First-principles data

| Compound | Space group | System | Functional | Remark | Result |
|---|---|---|---|---|---|
| La2SnSb | Cmcm | - | r2SCAN+rVV10 | - | states at the Fermi level 0.50 per eV per atom |
| V11Mo | Immm, no. 71 | [010] axis strained uniaxially by +1.5% | r2SCAN+SOC | - | density of states within about 0.4 eV of the Fermi level 1.485 states/eV per atom |
| Rh2SnSi | P2_1/c, no. 14 | - | r2SCAN | - | states at the Fermi level 0.40 per eV per atom |
| cubic ScAl3(100)/tetragonal LaOBr(001) stack | - | - | r2SCAN+rVV10 | this method failed a lab check: work of separation | work of separation 0.69 J/m² |
| Cs2Ac2ZrSe6 | C2/m | Al on Zr's site | r2SCAN+rVV10 with HSE06 band edges | - | zero phonon line (electron capture at charge 0) 1.57 eV; relaxation energy (electron capture at charge 0) 0.83 eV; mean phonon energy (electron capture at charge 0) 16 meV; lower bound on the Huang Rhys factor (electron capture at charge 0) 51.9; classical barrier to nonradiative capture (electron capture at charge 0) 0.17 eV; emission peak if radiative (electron capture at charge 0) 0.75 eV |
| Ca3MgNi8 | R3m, no. 160 | - | r2SCAN | - | bulk modulus 108 GPa |
| AgGaAl2 | R-3m, no. 166 | (01-12)-oriented surface | r2SCAN+rVV10 | - | surface energy 1.01 J/m2 |
| FeF4 | P2_1/c, no. 14 | - | r2SCAN+U | - | magnetisation 0.00 T; lead of parallel spins over the best other order -15 meV per magnetic atom |